Simulation summary

Compound; Space group; Method; Result
Tc2Ti15Pb2Ca13O48; P1, no. 1; r2SCAN; "unit cell volume 912.0 Å³; number of atoms in the cell 80; volume per atom 11.40 Å³"
Ga3In3AsP5; Pm, no. 6; MACE-MPA-0 (machine-learned potential); "unit cell volume 609.3 Å³; number of atoms in the cell 24"
Re2YSiC; Cmcm, no. 63; PBE; "unit cell volume (20 atoms) 313.1 Å³; volume per atom 15.65 Å³"
AlIn15Y16O48; P-1, no. 2; HSE06; "unit cell volume 1016 Å³; number of formula units Z 1"